{"compound": "angelellite (Fe4O11As2)", "method": "r²SCAN+U", "E_above_hull [meV atom⁻¹]": 0.0, "density ρ [g cm⁻³]": 4.77, "lab value": "density = 4.95 g/cm³ (angelellite, measured specific gravity, natural mineral with some Sb)"}
{"compound": "CaAsF10B", "space_group": "Pnma", "method": "r2SCAN meta-GGA", "E_above_hull [meV atom⁻¹]": 0.0, "E_coh per atom [eV per atom]": 4.57, "density ρ [g cm⁻³]": 3.25}
{"compound": "In2LiBr3", "space_group": "Pnma", "method": "r²SCAN+rVV10", "E_above_hull [meV atom⁻¹]": 51, "E_coh per atom [eV per atom]": 2.92, "density ρ [g cm⁻³]": 4.36}
{"compound": "SnGa2MgAs4", "space_group": "I-42m", "method": "r²SCAN+rVV10", "E_above_hull [meV atom⁻¹]": 24, "E_coh per atom [eV per atom]": 3.35, "density ρ [g cm⁻³]": 4.87, "heat of formation with spin-orbit effects included [eV per atom]": -0.396}
{"compound": "NpRbCsO4", "space_group": "I4mm", "method": "r²SCAN+U", "E_above_hull [meV atom⁻¹]": 5, "density ρ [g cm⁻³]": 6.25}
{"compound": "EuTlCl3", "space_group": "Cmcm", "method": "r²SCAN+rVV10", "E_above_hull [meV atom⁻¹]": 44, "E_coh per atom [eV per atom]": 3.89, "density ρ [g cm⁻³]": 5.19, "heat of formation with spin-orbit effects included [eV per atom]": -2.114}
{"compound": "LiKS", "space_group": "P4/nmm", "method": "r2SCAN meta-GGA", "E_above_hull [meV atom⁻¹]": 0.0, "E_coh per atom [eV per atom]": 3.22, "density ρ [g cm⁻³]": 2.01}
{"compound": "Tl2KCl4", "space_group": "C2/m", "method": "r²SCAN+rVV10", "E_above_hull [meV atom⁻¹]": 67, "E_coh per atom [eV per atom]": 2.97, "density ρ [g cm⁻³]": 4.38, "heat of formation with spin-orbit effects included [eV per atom]": -1.368}
{"compound": "C38H30CuN4O4", "space_group": "P-1", "method": "r²SCAN+rVV10", "E_above_hull [meV atom⁻¹]": 234, "E_coh per atom [eV per atom]": 5.22, "density ρ [g cm⁻³]": 1.58}
{"compound": "TiLi2Rb3F9", "space_group": "P-3m1", "method": "r2SCAN meta-GGA", "E_above_hull [meV atom⁻¹]": 22, "E_coh per atom [eV per atom]": 4.53, "density ρ [g cm⁻³]": 3.65}
{"compound": "Zn2GeBr6", "space_group": "C2/c", "method": "r²SCAN+rVV10", "E_above_hull [meV atom⁻¹]": 39, "E_coh per atom [eV per atom]": 2.64, "density ρ [g cm⁻³]": 4.29}
{"compound": "LiCuF6", "space_group": "C2/c", "method": "r2SCAN meta-GGA", "E_above_hull [meV atom⁻¹]": 122, "E_coh per atom [eV per atom]": 2.88, "density ρ [g cm⁻³]": 3.22}